{"formula": "Sc5Sb4S (110)", "sg": "I4/mmm, tetragonal", "case": "8.6 Å film", "xc": "HSE06", "work function [eV]": 3.8}
{"formula": "AgMoO2(PO4)", "sg": "P21/c", "case": "Ta on Mo's site, site 4e at 0.38 0.6 0.13, in the growth that favours it most", "xc": "r²SCAN with HSE06 band edges", "defect formation energy ΔH_D,q (q = 0, E_F = E_V) [eV]": 1.98, "defect formation energy ΔH_D,q (q = -1, E_F = E_V) [eV]": 3.28}